Simulation summary

We ran r²SCAN+U on CaMnO4Se (P-1) and found that its volume of the conventional unit cell is 821.5 Å³, its number of formula units Z is 8 and its volume per atom is 14.67 Å³. We ran N12 on Cu2LaCaSi4 (Amm2) and found that its volume of the conventional unit cell is 275.1 Å³ and its number of atoms in the cell is 16. When In3CuAgAu (C2/m) is calculated with DFT (r2SCAN), the volume of the conventional unit cell is 478.6 Å³ and the number of atoms in the cell is 24. When TiRb3Se3 (C2/m) is calculated with r²SCAN+rVV10, the volume of the conventional unit cell (28 atoms) is 958.2 Å³. When Zn2HgCdTe4 (I-4) is calculated with PET-OMat-S (machine-learned potential), the volume of the conventional unit cell is 525.7 Å³ and the number of formula units Z is 2. We ran DFT (r2SCAN) on Mg3Cd3S4Se2 (P3m1) and found that its volume of the conventional unit cell (Z = 1) is 302.5 Å³. When SnGa2Au4Sr (R-3m) is calculated with DFT (r2SCAN), the volume of the conventional unit cell (hexagonal axes, Z = 3) is 520.3 Å³. We ran DFT (PBEsol) on Ca2NaSbO (P4/mmm) and found that its volume of the conventional unit cell is 104.1 Å³ and its number of atoms in the cell is 5.